## Ag4CuCl8 (C2/m)
r2SCAN+U+rVV10 results
average volume per atom: 22 Å^3/atom

## SrPtCuGa2 (100) (P4/nmm), terminated by SrPtCuGa2 over SrPtCuGa2
DFT (r2SCAN) results
surface energy σ: 1.0 J m⁻²

## Ca2AgCd (Fm-3m)
hybrid DFT (HSE06) results
lowest optical phonon frequency at Γ (imaginary shown as negative): 56.29 cm^-1

## Hf2Ti2Al3 (P6/mmm), +3% axial strain in the [1-100] direction
hybrid DFT (HSE06) results
average DOS within approximately ±0.2 eV of the Fermi level: 0.308 states/eV per atom

## CsV2P5O16 (Pc)
r2SCAN+U results
Nv at room temperature: 5.6e+20 per cm³
E(VB) − E(VB−1) in the spin channel of the valence-band maximum: 0.00 eV
depth of the opposite-spin valence-band top below the VBM: 1.76 eV

## carbon substituting for silicon at the Al(001)/Si(001) interface, areal density 0.42 × 10¹⁴ cm⁻²
DFT (r2SCAN) results
remark: an idealized interface; this method failed its lab check
ΔΦBn (doped − undoped): 0.02 eV

## Er3Si5/Si(111) interface, with Pt segregation
r2SCAN with HSE06 band edges results
remark: this method failed its lab check; 4f levels left out
Ec − EF at the interface: 0.10 eV
EF − Ev at the interface: 1.02 eV

## Ni2Pd2Pt (Immm)
DFT (r2SCAN) results
interband ε2 averaged over 800–2500 nm: 56

## ordered Nd2Zr1.5Ti0.5O7 (R-3m)
DFT (r2SCAN) results
remark: 4f levels left out
energy above the convex hull: 14 meV atom⁻¹
crystallographic density Dx: 6.23 g/cc

## Gd2GeCl2 (P-3m1)
r2SCAN+rVV10 results
effective mass of holes in the a–b plane: 0.91 mₑ
effective hole mass along the crystallographic c axis: 22 mₑ

## Rb3Na2ZnF9 (P-3m1)
hybrid DFT (HSE06) results
theoretical spin-resolved band gap (one channel): 9.32 eV

## Mg2Co (I4/mcm)
DFT (r2SCAN) results
magnitude of e²qQ/h at the Co site: 19.9 MHz
position of the highest-frequency peak in the cobalt NQR spectrum: 4.27 MHz

## CuAlOSe (P4/nmm)
HSE06 + SOC results
σ/τ at zero doping and T = 300 K: 31 ×10¹⁸ per Ω m s
σ/τ at zero doping and T = 600 K: 38 ×10¹⁸ per Ω m s
σ/τ at zero doping and T = 900 K: 48 ×10¹⁸ per Ω m s

## LaPtZn2Ge (Imm2)
DFT (r2SCAN) results
unscreened plasma frequency: 4.90 eV
RMS Fermi velocity: 6.22 ×10⁵ m/s
figure of merit ρ0λ: 13.8 ×10⁻¹⁶ Ω m²
lowest Drude plasma frequency: 4.57 eV
highest plasma frequency ωp in any direction: 5.31 eV
ρ0λ along the best axis: 11.5 ×10⁻¹⁶ Ω m²

## Sc4PtGaO (Cmcm)
DFT (r2SCAN) results
Vzz(Ga): 0.73 ×10²¹ V/m²
electric field gradient asymmetry η at the gallium nucleus: 0.63
magnitude of e²qQ/h at the Ga site: 3.02 MHz
position of the highest-frequency peak in the gallium NQR spectrum: 1.61 MHz
Vzz(O): 2.51 ×10²¹ V/m²
electric field gradient asymmetry η at the oxygen nucleus: 0.07

## SrNiS2 (P4/nmm)
DFT (r2SCAN) results
N_4d(EF) of Sr in states/(eV·Sr atom): 0.013
N_3d(EF) of Ni in states/(eV·Ni atom): 0.21
N_3p(EF) of S in states/(eV·S atom): 0.081